Computed values

r2SCAN run on BaPd2Si (Pnma) finished: unit-cell volume = 371.8 Å³, number of atoms in the cell = 16